Calculated properties

[HSE06] t-ZrO2, Si_{O} center (remark: further charges may be stable): charge-state transition level (4+/2-) referenced to the VBM = 4.57 eV, charge-state transition level (4+/2-) under the CBM = 1.15 eV